| compound | space group | method | result |
|---|---|---|---|
| Ge1 O8 Si1 Zn4 | P3m1, No. 156 | rigid-ion Morse (force field) | volume of the unit cell 150.0 Å³; number of formula units Z 1 |
| cubic SrTiO3 | Pm-3m | PBE | unit-cell volume 60.80 Å³; number of formula units Z 1 |
| Cd1 Cs1 S3 Sc1 | R3m, No. 160 | r2SCAN | volume of the unit cell (hexagonal axes) 464.8 Å³; number of formula units Z 3 |
| As1 Bi1 Se1 Te2 | R3m, No. 160 | optB88-vdW | volume of the unit cell (hexagonal axes) 468.9 Å³; number of formula units Z 3 |
| Zr3SiAs | Cmcm | PBEsol | cell volume 405.9 Å³; number of atoms in the cell 20 |
| HgZnSeTe | R3m | PBE+D3(BJ) | unit cell volume (hexagonal axes) 348.3 Å³; number of formula units Z 3; volume per atom 29.03 Å³ |
| Ag1 Fr3 K2 Sb2 | R-3m, No. 166 | r2SCAN | volume of the conventional unit cell (hexagonal axes, Z = 3) 1040 Å³; volume per atom 43.33 Å³ |
| K1 S2 Sb1 | Cc, No. 9 | r²SCAN+rVV10 | cell volume 475.8 Å³; number of formula units Z 4 |